DFT results

According to SevenNet-l3i5 (machine-learned potential), Sr3Cu2O5 in Cmmm has a volume of the unit cell of 287.0 Å³ and a number of formula units Z of 2.
According to rVV10, Hf2VS3Se3 in No. 146 has a volume of the unit cell (hexagonal axes, 27 atoms) of 611.6 Å³ and a volume per atom of 22.65 Å³.